Calculated properties

- DyCuW2O8 in P-1, holes: r2SCAN + SOC (remark: The undoped crystal's own electrons and holes change the coefficient by 10 μV/K or more up to 10¹⁸ per cm³ at 900 K, and the second set's often at heavier doping and lower temperature too. Those values hang on the gap, and on giving electrons and holes the same relaxation time. r2SCAN usually makes a gap too narrow. In the DFT code and without spin-orbit coupling, HSE06 gives these bands a gap of 2.37 eV) Seebeck coefficient (1e+18 cm⁻³ doping, 300 K) 658 μV/K, Seebeck coefficient (1e+19 cm⁻³ doping, 300 K) 460 μV/K, Seebeck coefficient (1e+20 cm⁻³ doping, 300 K) 268 μV/K, Seebeck coefficient (1e+21 cm⁻³ doping, 300 K) 111 μV/K
- magnesium cadmium zinc telluride Mg₂CdZn₂Te₅ in I4̄m2, No. 119, holes in the valence band: r2SCAN + SOC Seebeck coefficient (1e+18 cm⁻³ doping, 300 K) 466 μV/K, Seebeck coefficient (1e+19 cm⁻³ doping, 300 K) 279 μV/K, Seebeck coefficient (1e+20 cm⁻³ doping, 300 K) 131 μV/K, Seebeck coefficient (1e+21 cm⁻³ doping, 300 K) 34 μV/K